## Tl5GeS4 (C2/m)
vdW-DF3-opt2 results
magnetic moment: 0.00 μB/formula unit